First-principles data

When NaCoSeS (space group R3m, #160) is calculated with DFT-HSE06, the calculated minimum direct band gap is 2.24 eV, the calculated band gap with SOC is 1.41 eV and the calculated direct gap E$_{g}$,dir with spin-orbit coupling included is 2.18 eV.

When RbPbYO3 (space group P21/m) is calculated with DFT-HSE06, the calculated minimum direct band gap is 3.98 eV, the calculated band gap with SOC is 3.83 eV and the calculated direct gap E$_{g}$,dir with spin-orbit coupling included is 3.88 eV.

We ran DFT-HSE06 on Cs(BF$_{4}$)$_{2}$ (space group C2/m, #12) and found that its calculated minimum direct band gap is 2.66 eV.

When C12H8Br2N4Ni (space group P-1) is calculated with DFT-HSE06, the calculated minimum direct band gap is 3.25 eV.

When PbOsBr$_{6}$ (space group C2/c, #15) is calculated with DFT-HSE06, the calculated minimum direct band gap is 1.52 eV.

When Ti(NH$_{3}$)$_{2}$(CH$_{4}$)F$_{4}$·H$_{2}$O (space group P1, #1) is calculated with DFT-HSE06, the calculated minimum direct band gap is 5.65 eV.

When BaSeF$_{6}$ (space group R$\bar{3}$m, #166) is calculated with DFT-HSE06, the calculated minimum direct band gap is 5.56 eV and the calculated band gap with SOC is 5.37 eV.

When Ge$_{2}$MoN$_{4}$ (space group P6$_{3}$/mmc, #194) is calculated with DFT-HSE06, the calculated minimum direct band gap is 2.18 eV and the calculated band gap with SOC is 1.51 eV.

When Zr(NH3)F4 (space group P-1) is calculated with DFT-HSE06, the calculated minimum direct band gap is 7.00 eV and the calculated band gap with SOC is 6.81 eV.

When RaLa$_{2}$MnS$_{5}$ (space group I4/mcm, #140) is calculated with DFT-HSE06, the calculated minimum direct band gap is 2.37 eV and the calculated band gap with SOC is 2.21 eV.

We ran DFT-HSE06 on KZnP (space group P$\bar{6}$m2, #187) and found that its calculated minimum direct band gap is 1.75 eV and its calculated band gap with SOC is 1.64 eV.

We ran DFT-HSE06 on Hg2VO3(PO4) (space group Cm) and found that its calculated minimum direct band gap is 3.90 eV, its calculated band gap with SOC is 3.34 eV and its calculated direct gap E$_{g}$,dir with spin-orbit coupling included is 3.83 eV.

When Tl$_{2}$SrV$_{2}$O$_{7}$ (space group R32, #155) is calculated with DFT-HSE06, the calculated minimum direct band gap is 3.54 eV, the calculated band gap with SOC is 3.37 eV and the calculated direct gap E$_{g}$,dir with spin-orbit coupling included is 3.44 eV.

We ran HSEsol on Ba2V4Te3O18 (space group C2/c) and found that its calculated minimum direct band gap is 4.27 eV.

When MgH$_{2}$P$_{2}$O$_{6}$·4H$_{2}$O (space group P$\bar{1}$, #2) is calculated with DFT-HSE06, the calculated minimum direct band gap is 7.53 eV and the calculated band gap with SOC is 7.13 eV.

We ran DFT-HSE06 on Ti$_{3}$SCl$_{7}$ (space group P3, #143) and found that its calculated minimum direct band gap is 2.47 eV.

When ZnSnO$_{2}$ (space group P2$_{1}$/c, #14) is calculated with DFT-HSE06, the calculated minimum direct band gap is 3.31 eV, the calculated band gap with SOC is 3.26 eV, the ρ$_{calc}$ is 5.30 g/cm³ and the decomposition energy (negative if stable) is 33 meV atom⁻¹.

We ran DFT-HSE06 on a statistically disordered mixed crystal of Ag$_{3}$As$_{0.5}$P$_{0.5}$O$_{4}$ (space group P$\bar{4}$3n, #218) (remark: The cell didn't keep the structure that is given, since the atoms of one kind of site moved 0.28 Å together, so its values are those of a distorted form) and found that its calculated minimum direct band gap is 1.87 eV.

When Li$_{2}$MoO$_{3}$(TeO$_{3}$) (space group P2$_{1}$/c, #14) (on the r2SCAN structure) is calculated with CAM-B3LYP, the calculated minimum direct band gap is 7.41 eV.

We ran DFT-HSE06 on K$_{2}$VI$_{5}$ (space group C2, #5) and found that its calculated minimum direct band gap is 2.30 eV and its calculated band gap with SOC is 2.11 eV.

When BaMg$_{5}$Bi$_{4}$ (space group P$\bar{3}$m1, #164) is calculated with GW (G₀W₀@r2SCAN), the calculated minimum direct band gap is 0.92 eV, the Z(VBM) is 0.77 and the quasiparticle weight at the conduction band minimum is 0.77.

When Ca3La2Te2O12 (space group P21/c) is calculated with DFT-HSE06, the calculated minimum direct band gap is 5.47 eV.

When Sr$_{2}$CuTaO$_{6}$ (space group Fm$\bar{3}$m, #225) is calculated with DFT-r2SCAN, the calculated minimum direct band gap is 1.36 eV and the calculated band gap with SOC is 1.24 eV.

When Ag6Au2Se3S (space group C2) is calculated with DFT-r2SCAN, the calculated minimum direct band gap is 0.43 eV and the calculated band gap with SOC is 0.45 eV.